Y2Al3 (Cmce) by r²SCAN -> resistivity–mean free path product along the worst axis 33.2 ×10⁻¹⁶ Ω m²
CrTiC (P-62m, hexagonal) by r²SCAN -> resistivity–mean free path product along the worst axis 35.3 ×10⁻¹⁶ Ω m², current spin polarisation P -46 %
Ga7Mg12Ca2 (P-3, trigonal) by r²SCAN -> resistivity–mean free path product along the worst axis 35.9 ×10⁻¹⁶ Ω m²
ZnPdCa (C2/m, monoclinic) by r²SCAN -> resistivity–mean free path product along the worst axis 20.2 ×10⁻¹⁶ Ω m²
MnScCr2Se6 (R3) by r²SCAN -> resistivity–mean free path product along the worst axis 87.6 ×10⁻¹⁶ Ω m², current spin polarisation P 100 %
AgNi9Ta2 (P4/mmm, tetragonal) by r²SCAN -> resistivity–mean free path product along the worst axis 59.0 ×10⁻¹⁶ Ω m²
Pd2BaGe (Cmcm, orthorhombic) by r²SCAN -> resistivity–mean free path product along the worst axis 106 ×10⁻¹⁶ Ω m²
GaZn3Sr2Ge4 (P-4m2, tetragonal) by r²SCAN -> resistivity–mean free path product along the worst axis 332 ×10⁻¹⁶ Ω m²
Ga4In3AuBa2 (P-4m2, tetragonal) by r²SCAN -> resistivity–mean free path product along the worst axis 45.9 ×10⁻¹⁶ Ω m²
Sn2In2S3 (C2/c, monoclinic) by r2SCAN+rVV10 -> resistivity–mean free path product along the worst axis 931 ×10⁻¹⁶ Ω m²
Zr3Ni4As4 (Pm) by r²SCAN -> resistivity–mean free path product along the worst axis 133 ×10⁻¹⁶ Ω m²
AgPd14Sb (P4/mmm, tetragonal) by r²SCAN -> resistivity–mean free path product along the worst axis 11.6 ×10⁻¹⁶ Ω m²
Ga3Pt4Sc2 (C2/m, monoclinic) by r²SCAN -> resistivity–mean free path product along the worst axis 31.4 ×10⁻¹⁶ Ω m²
Hf3FeN (Cmcm) by r²SCAN -> resistivity–mean free path product along the worst axis 50.3 ×10⁻¹⁶ Ω m²
Co3La4 (R-3m, rhombohedral) by r²SCAN -> resistivity–mean free path product along the worst axis 52.5 ×10⁻¹⁶ Ω m²
Ni4AlSi (Pmc21) by r²SCAN -> resistivity–mean free path product along the worst axis 30.2 ×10⁻¹⁶ Ω m²
Co3Fe2Mn (P4/mmm, tetragonal) by r²SCAN -> resistivity–mean free path product along the worst axis 20.0 ×10⁻¹⁶ Ω m², current spin polarisation P 99 %
Sn3AgY (Pbcm, orthorhombic) by r²SCAN -> resistivity–mean free path product along the worst axis 29.0 ×10⁻¹⁶ Ω m²
SrRh4As2 (P42/mnm) by r²SCAN -> resistivity–mean free path product along the worst axis 27.7 ×10⁻¹⁶ Ω m²
Er2Mg3Ru (P4/mmm) by r²SCAN -> resistivity–mean free path product along the worst axis 17.0 ×10⁻¹⁶ Ω m²
Ga2V2Ta (P4/mbm, tetragonal) by r²SCAN -> resistivity–mean free path product along the worst axis 37.9 ×10⁻¹⁶ Ω m²
ordered TiGe0.5Si0.5 (Amm2, orthorhombic) by r²SCAN -> resistivity–mean free path product along the worst axis 31.4 ×10⁻¹⁶ Ω m²
MgLa2SrN (P4/mmm, tetragonal) by r2SCAN+rVV10 -> resistivity–mean free path product along the worst axis 23.3 ×10⁻¹⁶ Ω m²
La2Pd2SiAs (P-6m2) by r²SCAN -> resistivity–mean free path product along the worst axis 166 ×10⁻¹⁶ Ω m²
HfZrCu2 (P4/mmm) by r²SCAN -> resistivity–mean free path product along the worst axis 20.9 ×10⁻¹⁶ Ω m², current spin polarisation P -30 %
Hf3TaRh2 (P4/mmm) by r²SCAN -> resistivity–mean free path product along the worst axis 42.6 ×10⁻¹⁶ Ω m²
Sc2TaMn5B2 (P4/mbm) by r²SCAN -> resistivity–mean free path product along the worst axis 45.5 ×10⁻¹⁶ Ω m², current spin polarisation P 39 %
Ba2Ag3Zn2 (C2/m) by r²SCAN -> resistivity–mean free path product along the worst axis 23.8 ×10⁻¹⁶ Ω m²
ReThB4 (Cmmm, orthorhombic) by r²SCAN -> resistivity–mean free path product along the worst axis 36.7 ×10⁻¹⁶ Ω m²
Sc5Ge2Se2 (Cmce) by r²SCAN -> resistivity–mean free path product along the worst axis 33.9 ×10⁻¹⁶ Ω m², current spin polarisation P 12 %
TiN (P63/mmc, hexagonal) by r²SCAN -> resistivity–mean free path product along the worst axis 9.64 ×10⁻¹⁶ Ω m²
SnMgHo (I4/mmm, tetragonal) by r²SCAN -> resistivity–mean free path product along the worst axis 55.3 ×10⁻¹⁶ Ω m²